Calculations on PbCa3F8 (#221) with r²SCAN yield a unit cell volume of 172.7 Å³ and a number of atoms in the cell of 12.

With PBEsol, we obtain for Mo3SiC (#63) a cell volume V of 255.8 Å³, a number of atoms in the cell of 20 and a volume per atom of 12.79 Å³.

With SCAN+rVV10, we obtain for AuSeH (#2) a cell volume (6 atoms) of 125.5 Å³.

With SevenNet-l3i5 (machine-learned potential), we obtain for γ-stannous fluoride (#92) a unit cell volume of 229.3 Å³ and a number of atoms in the cell of 12.

With r2SCAN+rVV10, we obtain for CaN2F2 (C2/m) a cell volume of 166.5 Å³ and a number of atoms in the cell of 10.

Calculations on V2TiC2 (#12) with HSE06 yield a volume of the conventional unit cell of 108.2 Å³, a number of formula units Z of 2 and a volume per atom of 10.82 Å³.

With PBEsol+D3(BJ), we obtain for Te (tellurium) (#152) (remark: doubtful: it relaxed to a cell whose proportions differ from the given one's by over 8%) a unit cell volume (3 atoms) of 92.77 Å³.

With r²SCAN, we obtain for Sr2GaRuO6 (P4/mmm) a volume of the unit cell (Z = 1) of 119.1 Å³.

Calculations on ZnGe4P2 (#141) with r2SCAN+rVV10 yield a cell volume of 587.7 Å³ and a number of atoms in the cell of 28.

Calculations on Co5SiP2 (#55) with r2SCAN+rVV10 yield a unit cell volume (Z = 2) of 172.6 Å³.

Calculations on AlZn2Mo (#123) with r²SCAN yield a volume of the unit cell (4 atoms) of 56.85 Å³.

With LDA, we obtain for Si2CO2 (#119) a unit-cell volume (10 atoms) of 102.8 Å³ and a volume per atom of 10.28 Å³.